jamesonite FePb₄S₁₄Sb₆ was studied in vdW-DF3-opt2, where its unit cell volume (Z = 2) equals 1163 Å³ and its volume per atom equals 23.26 Å³.
Mg₂S₃Te₃Zn₄ (No. 156) was studied in DFT (PBEsol), where its unit cell volume equals 297.2 Å³ and its number of formula units Z equals 1.
Al₆GaP₇ (No. 160) was studied in DFT (PBEsol), where its unit cell volume (hexagonal axes, 42 atoms) equals 857.5 Å³.
GeO₈Ti₃ (No. 65) was studied in DFT (r2SCAN), where its unit cell volume (Z = 2) equals 243.6 Å³.
Al5GaAs3I3 (Cm) was studied in rVV10, where its unit cell volume (24 atoms) equals 700.8 Å³ and its volume per atom equals 29.20 Å³.
PdTe₄ (No. 5) was studied in r²SCAN+rVV10, where its unit cell volume (Z = 32) equals 4379 Å³ and its volume per atom equals 27.37 Å³.
Au₂GaMg₂ (No. 12) was studied in DFT (r2SCAN), where its unit cell volume (10 atoms) equals 187.9 Å³.
Ba₂ClF₃ (No. 129) was studied in DFT (PBEsol), where its unit cell volume equals 250.7 Å³ and its number of atoms in the cell equals 12.
Li₂NiO₄Zr (No. 119) was studied in DFT (r2SCAN), where its unit cell volume (16 atoms) equals 152.5 Å³.
Na2TaNbO6 (P4/mmm) was studied in DFT (PBEsol), where its unit cell volume (10 atoms) equals 122.9 Å³ and its volume per atom equals 12.29 Å³.
La2InO2 (I4/mmm) was studied in HSEsol+SOC, where its unit cell volume equals 238.3 Å³ and its number of formula units Z equals 2.
Nb₃Se₄Te₄W (No. 156) was studied in SCAN+rVV10, where its unit cell volume (12 atoms) equals 286.6 Å³.
Within DFT (LDA), C₃Ta₄V₂ (No. 156) is found to have a unit cell volume (9 atoms) of 111.8 Å³ and a volume per atom of 12.42 Å³.
Within DFT (LDA), SSe₃Zr₂ (No. 8) is found to have a unit cell volume of 277.7 Å³ and a number of formula units Z of 2.
HgS₈Zn₇ (No. 156) was studied in Stillinger-Weber (force field), where its unit cell volume equals 326.5 Å³ and its number of formula units Z equals 1.
Au₃CuSn₄ (No. 164) was studied in MACE-MPA-0 (machine-learned potential), where its unit cell volume equals 181.8 Å³ and its number of atoms in the cell equals 8.
AgMgS₄Zn₂ (No. 40) was studied in r²SCAN+SOC, where its unit cell volume (32 atoms) equals 675.8 Å³.
Within HISS+SOC, La2AuGe (Fm-3m) is found to have a unit cell volume (16 atoms) of 433.0 Å³.
Within DFT (PBE), K2BaPt2 (Ibam) is found to have a unit cell volume of 792.4 Å³ and a number of formula units Z of 4.
Within DFT (r2SCAN), Na₂O₄SnZn (No. 10) is found to have a unit cell volume of 91.28 Å³ and a number of atoms in the cell of 8.
Within DFT (PBEsol), CdF₆Hf (No. 225) is found to have a unit cell volume (32 atoms) of 598.9 Å³.
Ba2Pt3 (P-3m1) was studied in DFT (LDA), where its unit cell volume equals 160.0 Å³, its number of atoms in the cell equals 5 and its volume per atom equals 32.00 Å³.
Within DFT (r2SCAN), Cu3Bi (P63/mmc) is found to have a unit cell volume (8 atoms) of 128.0 Å³.
Within BLYP, hexagonal Mn₅Si₃ is found to have a unit cell volume (16 atoms) of 206.9 Å³.
Within hybrid DFT (HSE06), Ag₃AlGa₂Li₃Sc₃ (No. 44) is found to have a unit cell volume of 401.2 Å³ and a number of atoms in the cell of 24.
Within PET-OMat-S (machine-learned potential), antifluorite Mg2Sn (Fm-3m) is found to have a unit cell volume of 315.2 Å³, a number of atoms in the cell of 12 and a volume per atom of 26.26 Å³.
magnesium thioaluminate (No. 166) was studied in rev-vdW-DF2, where its unit cell volume (hexagonal axes, Z = 3) equals 433.9 Å³.
Within MACE-MPA-0 (machine-learned potential), Cu₂SSnTe₂ (No. 156) is found to have a unit cell volume of 131.0 Å³, a number of formula units Z of 1 and a volume per atom of 21.84 Å³.
Within DFT (PBE), FeLa₂Mn₃Si₄ (No. 115) is found to have a unit cell volume of 169.4 Å³, a number of atoms in the cell of 10 and a volume per atom of 16.94 Å³.
Al₂Co₆InZr₃ (No. 71) was studied in HISS (remark: doubtful), where its unit cell volume (Z = 2) equals 376.6 Å³.
Within r²SCAN+U+rVV10, Rb3Cu2NiBr8 (P21/m) is found to have a unit cell volume of 855.4 Å³ and a number of atoms in the cell of 28.
Within DFT (LDA), ordered InSb₀.₅As₀.₅ (No. 99) is found to have a unit cell volume (4 atoms) of 100.5 Å³.